Task: estimate the DFT (r2SCAN) result for LaPdIn (space group P-62m, hexagonal).
Answer: mean phonon frequency (La) 92 cm-1, mean phonon frequency (Pd) 90 cm-1 and mean phonon frequency (In) 103 cm-1

Q: What does DFT (r2SCAN) give for CaCd2P2 (space group P-3m1, trigonal)?
A: The mean phonon frequency (Ca) is 155 cm-1, the mean phonon frequency (Cd) is 97 cm-1 and the mean phonon frequency (P) is 242 cm-1.

Q: What does DFT (r2SCAN) give for YWN3 (space group Ama2, orthorhombic)?
A: The mean phonon frequency (Y) is 155 cm-1, the mean phonon frequency (W) is 197 cm-1 and the mean phonon frequency (N) is 528 cm-1.

Q: What does DFT (r2SCAN) give for YCo2B2 (space group I4/mmm, tetragonal)?
A: The mean phonon frequency (Y) is 152 cm-1, the mean phonon frequency (Co) is 274 cm-1 and the mean phonon frequency (B) is 528 cm-1.

Task: estimate the r2SCAN+U result for double perovskite Ba2MnWO6.
Answer: mean phonon frequency (Ba) 103 cm-1, mean phonon frequency (Mn) 190 cm-1, mean phonon frequency (W) 193 cm-1 and mean phonon frequency (O) 391 cm-1

Q: What does r2SCAN+U give for BaSr2Fe2O6 (space group I4/mmm)?
A: The mean phonon frequency (Ba) is 114 cm-1, the mean phonon frequency (Sr) is 134 cm-1, the mean phonon frequency (Fe) is 267 cm-1 and the mean phonon frequency (O) is 357 cm-1.

Q: What does DFT (r2SCAN) give for Sr3O2(SO4) (space group Cmc21, orthorhombic)?
A: The mean phonon frequency (Sr) is 140 cm-1, the mean phonon frequency (S) is 664 cm-1 and the mean phonon frequency (O) is 439 cm-1.

Task: estimate the DFT (r2SCAN) result for Cs2UO4 (space group I4/mmm).
Answer: mean phonon frequency (Cs) 71 cm-1, mean phonon frequency (U) 161 cm-1 and mean phonon frequency (O) 333 cm-1